First-principles data

HSE06+D3 run on Ag2In2Te3S (C2) finished: unit cell volume (16 atoms) = 477.9 Å³, volume per atom = 29.87 Å³
r2SCAN run on CaNiC2 (Cc) finished: unit cell volume (Z = 4) = 199.5 Å³
MACE-MPA-0 (machine-learned potential) run on PbZn5SeTe5 (P3m1) finished: cell volume (Z = 1) = 375.0 Å³
TPSS run on Ca2HfPbO6 (P4/mmm) finished: cell volume V (Z = 1) = 144.1 Å³
CHGNet 0.3.0 (machine-learned potential) run on BaSrPdO3 (Imm2) finished: cell volume = 203.9 Å³, number of atoms in the cell = 12, volume per atom = 16.99 Å³
SG4 run on Zr15Ru (Pm-3m) finished: volume of the unit cell = 345.2 Å³, number of formula units Z = 1
rev-vdW-DF2 run on Ru5Ge2Si3 (P4/mmm) finished: cell volume V = 131.4 Å³, number of formula units Z = 1
HSE12+SOC run on SrMgAuSiGe (C222_1) finished: volume of the unit cell (Z = 4) = 418.9 Å³
PET-OMAD-S (machine-learned potential) run on HfSn3C4 (P-43m) finished: unit cell volume (8 atoms) = 128.1 Å³, volume per atom = 16.01 Å³
r2SCAN run on W5MoN6 (P-6m2) finished: unit cell volume = 122.8 Å³, number of atoms in the cell = 12
PBEsol run on SbB2P3 (Cmcm) finished: unit cell volume = 450.1 Å³, number of atoms in the cell = 24
PBE run on Ta4Fe5Si3 (Amm2) finished: unit cell volume = 316.3 Å³, number of atoms in the cell = 24, volume per atom = 13.18 Å³
PBEsol run on tantalum monoxide (Pm-3m) finished: volume of the unit cell (Z = 3) = 73.62 Å³, volume per atom = 12.27 Å³
PET-OMat-S+D3(BJ) (machine-learned potential) run on Sb2SSe2 (R-3m) finished: unit cell volume (hexagonal axes) = 383.8 Å³, number of atoms in the cell = 15, volume per atom = 25.59 Å³
r2SCAN run on Li3Sc2NpSe6 (C2/m) finished: unit cell volume = 528.5 Å³, number of formula units Z = 2
PET-OMAD-S (machine-learned potential) run on GaAlNAs (P3m1) finished: unit cell volume = 66.05 Å³, number of formula units Z = 1, volume per atom = 16.51 Å³
SevenNet-0 (machine-learned potential) run on Na3Ce2C4O12F (P6_3/mmc) finished: unit cell volume (44 atoms) = 520.2 Å³
r2SCAN run on CuAsS (P-3m1) finished: cell volume = 115.3 Å³, number of atoms in the cell = 6, volume per atom = 19.22 Å³
LDA run on W2MoVS8 (Pmm2) finished: conventional cell volume = 199.4 Å³, number of atoms in the cell = 12
BEEF-vdW run on SC16 gallium arsenide finished: volume of the conventional unit cell = 358.4 Å³, number of atoms in the cell = 16, volume per atom = 22.40 Å³
PBE run on sodium aluminate (R-3m) finished: unit cell volume (hexagonal axes) = 137.8 Å³, number of atoms in the cell = 12, volume per atom = 11.48 Å³
MACE-MPA-0 (machine-learned potential) run on SrCo2As2 (I4/mmm) finished: unit cell volume (Z = 2) = 183.9 Å³, volume per atom = 18.39 Å³
MACE-MPA-0 (machine-learned potential) run on Co7Pt6 (R-3m) finished: cell volume (hexagonal axes, 39 atoms) = 515.9 Å³
r2SCAN run on CuMgPtO4 (Imma) finished: unit cell volume = 309.7 Å³, number of formula units Z = 4